{"formula": "cobalt monogermanide (CoGe)", "sg": "#221", "xc": "LDA", "volume [Å³ per atom]": 11.6}
{"formula": "Lu2MoO6", "sg": "C2/c", "xc": "r²SCAN", "volume [Å³ per atom]": 12.2}